First-principles data

At the HSE level, a B_{Si} center in SiP2O7 (silicon pyrophosphate) (space group P63/m) shows a transition level above valence band (0/-1) of 1.98 eV and a transition level below conduction band (0/-1) of 6.20 eV.
According to r²SCAN, Gd3OSc (space group Pm-3m) has a volume of 23.8 Å³ per atom.
At the r²SCAN level, Y6Zn5 (space group Immm) shows a density of 5.37 g/cm³.
At the r²SCAN level, In3Rh (space group P42/mnm) shows a zero point swelling of 0.32 % of volume, a volume at 300 K of 22.40 Å³/atom, a density at 300 K of 8.29 g/cm³, a static bulk modulus of 86 GPa, a bulk modulus at 0 K of 84 GPa and a bulk modulus at 300 K of 82 GPa.